Simulation summary

formula & space group & theory & result \\
\hline
Li$_{2}$SnCl$_{6}$ & No. 225 & SevenNet-0 (machine-learned potential) & cell volume V (Z = 4) 994.2 Å³ \\
CdAs$_{2}$ & No. 164 & HSE06 & cell volume V (3 atoms) 66.83 Å³ \\
NpP & Pm-3m & mBEEF & cell volume V (2 atoms) 37.36 Å³ \\
CrAu$_{14}$Sn & No. 38 & r²SCAN & cell volume V (32 atoms) 567.7 Å³; volume per atom 17.74 Å³ \\
HfV3Mn12 & Pmm2 & PBE & cell volume V 196.5 Å³; number of formula units Z 1; volume per atom 12.28 Å³ \\
CaO$_{3}$ & No. 41 & PBEsol & cell volume V (16 atoms) 190.7 Å³ \\
Rb3KNb4(PO4)8 & P-1 & HSE06 & cell volume V (48 atoms) 780.0 Å³ \\
BaSrZn2O2S2 & P3m1 & MACE-MPA-0 (machine-learned potential) & cell volume V 167.2 Å³; number of formula units Z 1 \\
HfZrN$_{2}$ & No. 123 & PBE & cell volume V 48.03 Å³; number of formula units Z 1 \\
Au2InAlSSe3 & P1 & r²SCAN & cell volume V 204.4 Å³; number of formula units Z 1; volume per atom 25.55 Å³ \\
Ni$_{6}$Au$_{2}$Sn$_{7}$Pb$_{5}$ & No. 6 & r²SCAN & cell volume V 420.0 Å³; number of formula units Z 1 \\
RuIr & No. 187 & r²SCAN & cell volume V 110.9 Å³; number of formula units Z 4 \\